| Compound | Symmetry | Method | Remark | Result |
|---|---|---|---|---|
| BiSb₃Te₃ | R3̄m | r2SCAN+rVV10 | - | total magnetic moment 0.00 μB/formula unit |
| CaGdCuS₃ | Cmcm | r2SCAN | - | net moment m per formula unit 0.00 Bohr magnetons |
| CsTaWO₆ | Ima2 | r2SCAN | - | total magnetic moment 0.00 μB/formula unit |
| Pd₉In | P4/m | PBE | - | magnetic moment 0.00 μB/formula unit |
| MoPt2-type WPt₂ | - | r2SCAN | - | net moment 0.00 μB/formula unit |
| La₃B₂ | Pm | r2SCAN | - | net moment m per formula unit 0.39 Bohr magnetons |
| Ru2Si3 | Pbcn | r2SCAN | - | magnetic moment per formula unit 0.00 μB |
| Rb₂SbCl₆ | P4/mmm | r2SCAN | - | net moment 0.00 μB/formula unit |
| RbTaOCl4 | P4 | PBEsol | - | total spin moment 0.00 μB per formula unit |
| Fe3O2(BO3) | Pbam | r2SCAN+U | - | net moment 0.00 μB/formula unit |
| K₈LiTe | R3m | r2SCAN | the magnetic order is undecided | net moment 0.3 μB/formula unit |
| monazite HoPO₄ | - | HSE06 | 4f moments left out | magnetic moment 0.00 μB/formula unit |